| formula | symmetry | theory | remark | result |
|---|---|---|---|---|
| MoAl3 | Immm | r²SCAN | - | highest magnetic moment on any atom 0.52 Bohr magnetons; magnetization 0.00 T; magnitude of the spin polarization at the Fermi level 0.00 %; energetic preference for ferromagnetism over the lowest-lying alternative ordering -13 meV per magnetic atom |
| intermetallic PdMn7 | Fm-3m | LDA | doubtful: the cells may be in different spin or electronic states, so their differences needn't come from the stated change | net magnetization 0.00 Bohr magnetons per atom |